First-principles data

DFT-HSE06 run on tetragonal GeO₂, O vacancy defect next to H in an interstitial position finished: metastable trap level Et − Ev (2+/3+) = 2.50 eV, metastable trap depth Ec − Et (2+/3+) = 1.24 eV